First-principles data

| Crystal | Symmetry | Method | Result |
|---|---|---|---|
| intermetallic Sc5TaIr6 | Immm, no. 71 | r²SCAN | interband part of Im ε(ω) at a photon energy of 3 eV 13; interband part of Im ε(ω) at a photon energy of 5 eV 16 |
| intermetallic Ti8PdCu3 | P4/mmm, no. 123 | r²SCAN | interband part of Im ε(ω) at a photon energy of 3 eV 11; interband part of Im ε(ω) at a photon energy of 5 eV 7.4 |
| Sm3Pt7Sb4 (samarium platinum antimonide) | C2/m, no. 12 | r²SCAN | interband part of Im ε(ω) at a photon energy of 3 eV 17; interband part of Im ε(ω) at a photon energy of 5 eV 9.2 |
| intermetallic La5PdAg4 | P4/mmm, no. 123 | r²SCAN | interband part of Im ε(ω) at a photon energy of 3 eV 7.8; interband part of Im ε(ω) at a photon energy of 5 eV 5.7 |
| Pd8Ge (palladium germanide) | I4/mmm, no. 139 | r²SCAN | interband part of Im ε(ω) at a photon energy of 0.5 eV 128; interband part of Im ε(ω) at a photon energy of 0.75 eV 70; interband part of Im ε(ω) at a photon energy of 1 eV 44; interband part of Im ε(ω) at a photon energy of 1.25 eV 32; interband part of Im ε(ω) at a photon energy of 1.5 eV 24; interband part of Im ε(ω) at a photon energy of 2 eV 19 |
| YPtAl3 | Pnma | r²SCAN | interband part of Im ε(ω) at a photon energy of 3 eV 16; interband part of Im ε(ω) at a photon energy of 5 eV 8.6 |
| TiW4B6 | Cmmm | r²SCAN | interband part of Im ε(ω) at a photon energy of 0.5 eV 78; interband part of Im ε(ω) at a photon energy of 0.75 eV 70; interband part of Im ε(ω) at a photon energy of 1 eV 60; interband part of Im ε(ω) at a photon energy of 1.25 eV 39; interband part of Im ε(ω) at a photon energy of 1.5 eV 33; interband part of Im ε(ω) at a photon energy of 2 eV 21 |
| intermetallic ScNiPtAl | F-43m, no. 216 | r²SCAN | interband part of Im ε(ω) at a photon energy of 3 eV 11; interband part of Im ε(ω) at a photon energy of 5 eV 11 |
| SrAu3Sn2 | C2/m | r²SCAN | interband part of Im ε(ω) at a photon energy of 0.5 eV 60; interband part of Im ε(ω) at a photon energy of 0.75 eV 50; interband part of Im ε(ω) at a photon energy of 1 eV 41; interband part of Im ε(ω) at a photon energy of 1.25 eV 32; interband part of Im ε(ω) at a photon energy of 1.5 eV 31; interband part of Im ε(ω) at a photon energy of 2 eV 21 |
| intermetallic Sr2Ag | C2/m, no. 12 | r²SCAN | interband part of Im ε(ω) at a photon energy of 3 eV 2.5; interband part of Im ε(ω) at a photon energy of 5 eV 2.1 |
| intermetallic MnPt2Au | I4/mmm, no. 139 | r²SCAN | interband part of Im ε(ω) at a photon energy of 0.5 eV 63; interband part of Im ε(ω) at a photon energy of 0.75 eV 61; interband part of Im ε(ω) at a photon energy of 1 eV 42; interband part of Im ε(ω) at a photon energy of 1.25 eV 36; interband part of Im ε(ω) at a photon energy of 1.5 eV 32; interband part of Im ε(ω) at a photon energy of 2 eV 29 |
| intermetallic Sr2LaAu6 | P6/mmm, no. 191 | r²SCAN | interband part of Im ε(ω) at a photon energy of 0.5 eV 47; interband part of Im ε(ω) at a photon energy of 0.75 eV 22; interband part of Im ε(ω) at a photon energy of 1 eV 13; interband part of Im ε(ω) at a photon energy of 1.25 eV 13; interband part of Im ε(ω) at a photon energy of 1.5 eV 13; interband part of Im ε(ω) at a photon energy of 2 eV 11 |
| pentlandite Co9S8 | - | r²SCAN | interband part of Im ε(ω) at a photon energy of 0.5 eV 49; interband part of Im ε(ω) at a photon energy of 0.75 eV 47; interband part of Im ε(ω) at a photon energy of 1 eV 34; interband part of Im ε(ω) at a photon energy of 1.25 eV 30; interband part of Im ε(ω) at a photon energy of 1.5 eV 26; interband part of Im ε(ω) at a photon energy of 2 eV 29 |
| intermetallic CaInAl | Pnma, no. 62 | r²SCAN | interband part of Im ε(ω) at a photon energy of 0.5 eV 31; interband part of Im ε(ω) at a photon energy of 0.75 eV 34; interband part of Im ε(ω) at a photon energy of 1 eV 24; interband part of Im ε(ω) at a photon energy of 1.25 eV 27; interband part of Im ε(ω) at a photon energy of 1.5 eV 25; interband part of Im ε(ω) at a photon energy of 2 eV 29 |
| intermetallic Pd4Pt4Zn | I4/mmm, no. 139 | r²SCAN | interband part of Im ε(ω) at a photon energy of 3 eV 11; interband part of Im ε(ω) at a photon energy of 5 eV 4.9 |
| intermetallic MgRhZn6 | P6/mmm, no. 191 | r²SCAN | interband part of Im ε(ω) at a photon energy of 3 eV 17; interband part of Im ε(ω) at a photon energy of 5 eV 5.8 |
| intermetallic BaAuBi | P63/mmc, no. 194 | r2SCAN+rVV10 | interband part of Im ε(ω) at a photon energy of 0.5 eV 9.5; interband part of Im ε(ω) at a photon energy of 0.75 eV 10; interband part of Im ε(ω) at a photon energy of 1 eV 10; interband part of Im ε(ω) at a photon energy of 1.25 eV 8.6; interband part of Im ε(ω) at a photon energy of 1.5 eV 9.9; interband part of Im ε(ω) at a photon energy of 2 eV 26 |
| La3Mg2Au3In | Amm2 | r²SCAN | interband part of Im ε(ω) at a photon energy of 0.5 eV 53; interband part of Im ε(ω) at a photon energy of 0.75 eV 42; interband part of Im ε(ω) at a photon energy of 1 eV 35; interband part of Im ε(ω) at a photon energy of 1.25 eV 31; interband part of Im ε(ω) at a photon energy of 1.5 eV 27; interband part of Im ε(ω) at a photon energy of 2 eV 20 |
| intermetallic Ba3Cu4Ga2 | C2/m, no. 12 | r²SCAN | interband part of Im ε(ω) at a photon energy of 0.5 eV 61; interband part of Im ε(ω) at a photon energy of 0.75 eV 39; interband part of Im ε(ω) at a photon energy of 1 eV 30; interband part of Im ε(ω) at a photon energy of 1.25 eV 22; interband part of Im ε(ω) at a photon energy of 1.5 eV 19; interband part of Im ε(ω) at a photon energy of 2 eV 12 |
| Pa2Os3Si (protactinium osmium silicide) | R-3m, no. 166 | r²SCAN | interband part of Im ε(ω) at a photon energy of 3 eV 22; interband part of Im ε(ω) at a photon energy of 5 eV 12 |
| intermetallic Sc6PtAu5 | Immm, no. 71 | r²SCAN | interband part of Im ε(ω) at a photon energy of 0.5 eV 67; interband part of Im ε(ω) at a photon energy of 0.75 eV 24; interband part of Im ε(ω) at a photon energy of 1 eV 11; interband part of Im ε(ω) at a photon energy of 1.25 eV 6.4; interband part of Im ε(ω) at a photon energy of 1.5 eV 5.6; interband part of Im ε(ω) at a photon energy of 2 eV 4.9 |
| intermetallic Ca2RuAl3 | P63/mmc, no. 194 | r²SCAN | interband part of Im ε(ω) at a photon energy of 3 eV 13; interband part of Im ε(ω) at a photon energy of 5 eV 5.0 |
| Na3BaYb2BiSb2 | Amm2, no. 38 | r2SCAN+rVV10 | interband part of Im ε(ω) at a photon energy of 3 eV 14; interband part of Im ε(ω) at a photon energy of 5 eV 6.2 |
| intermetallic Ta2Pd4Pt | C2/m, no. 12 | r²SCAN | interband part of Im ε(ω) at a photon energy of 0.5 eV 28; interband part of Im ε(ω) at a photon energy of 0.75 eV 27; interband part of Im ε(ω) at a photon energy of 1 eV 23; interband part of Im ε(ω) at a photon energy of 1.25 eV 24; interband part of Im ε(ω) at a photon energy of 1.5 eV 24; interband part of Im ε(ω) at a photon energy of 2 eV 24 |
| intermetallic FePdAu | Cmcm, no. 63 | r²SCAN | interband part of Im ε(ω) at a photon energy of 0.5 eV 57; interband part of Im ε(ω) at a photon energy of 0.75 eV 31; interband part of Im ε(ω) at a photon energy of 1 eV 23; interband part of Im ε(ω) at a photon energy of 1.25 eV 24; interband part of Im ε(ω) at a photon energy of 1.5 eV 21; interband part of Im ε(ω) at a photon energy of 2 eV 17 |
| Ca3YSc3Te8 (calcium yttrium scandium telluride) | R-3m, no. 166 | r2SCAN+rVV10 | interband part of Im ε(ω) at a photon energy of 3 eV 4.9; interband part of Im ε(ω) at a photon energy of 5 eV 8.9 |
| Hf2Zn3Al | Pmm2 | r²SCAN | interband part of Im ε(ω) at a photon energy of 3 eV 13; interband part of Im ε(ω) at a photon energy of 5 eV 12 |
| ZrWGe | Pnma | r²SCAN | interband part of Im ε(ω) at a photon energy of 0.5 eV 67; interband part of Im ε(ω) at a photon energy of 0.75 eV 44; interband part of Im ε(ω) at a photon energy of 1 eV 35; interband part of Im ε(ω) at a photon energy of 1.25 eV 26; interband part of Im ε(ω) at a photon energy of 1.5 eV 21; interband part of Im ε(ω) at a photon energy of 2 eV 20 |
| intermetallic Ca5Ga | P4/mmm, no. 123 | r²SCAN | interband part of Im ε(ω) at a photon energy of 3 eV 3.0; interband part of Im ε(ω) at a photon energy of 5 eV 2.9 |
| intermetallic CoNiPt2 | P4/mmm, no. 123 | r²SCAN | interband part of Im ε(ω) at a photon energy of 3 eV 15; interband part of Im ε(ω) at a photon energy of 5 eV 5.9 |
| ScMgGa | P63/mmc | r²SCAN | interband part of Im ε(ω) at a photon energy of 0.5 eV 41; interband part of Im ε(ω) at a photon energy of 0.75 eV 25; interband part of Im ε(ω) at a photon energy of 1 eV 47; interband part of Im ε(ω) at a photon energy of 1.25 eV 28; interband part of Im ε(ω) at a photon energy of 1.5 eV 22; interband part of Im ε(ω) at a photon energy of 2 eV 16 |
| CaPdPt3B (calcium palladium platinum boride) | P6/mmm, no. 191 | r²SCAN | interband part of Im ε(ω) at a photon energy of 3 eV 12; interband part of Im ε(ω) at a photon energy of 5 eV 4.3 |